AgAl4Cu3O8 (R-3m) by r²SCAN -> unit cell volume (hexagonal axes, Z = 3) 488.2 Å³, volume per atom 10.17 Å³
BaO6W2 (Pnnm) by HSE06 -> unit cell volume (36 atoms) 492.1 Å³, volume per atom 13.67 Å³
BaHf2O6Sr (P4/mmm) by PBEsol -> unit cell volume (10 atoms) 140.4 Å³, volume per atom 14.04 Å³
Ca3Sn (Pm-3m) by HISS -> unit cell volume (4 atoms) 127.0 Å³
Cu2S3Si (Imm2) by PET-OMat-S (machine-learned potential) -> unit cell volume (Z = 2) 213.9 Å³
In2MgO6Si (P-6m2) by vdW-DF-C09 -> unit cell volume (10 atoms) 116.5 Å³, volume per atom 11.65 Å³
delafossite AgO2Rh by PBEsol -> unit cell volume (hexagonal axes) 149.9 Å³, number of formula units Z 3, volume per atom 12.49 Å³
AlCu (P2/m) by PET-MAD-S 1.6 (machine-learned potential) -> unit cell volume (6 atoms) 79.13 Å³, volume per atom 13.19 Å³
SnGeSiC (Pmn21) by PBEsol -> unit cell volume (Z = 2) 134.4 Å³, volume per atom 16.80 Å³
AgMgO2 (Cmmm) by r²SCAN -> unit cell volume 177.0 Å³, number of atoms in the cell 16, volume per atom 11.06 Å³
BaLi5Zn4 (R-3m) by r²SCAN -> unit cell volume (hexagonal axes) 608.1 Å³, number of formula units Z 3
Mo4Ti (R-3m) by PBEsol -> unit cell volume (hexagonal axes, Z = 3) 229.2 Å³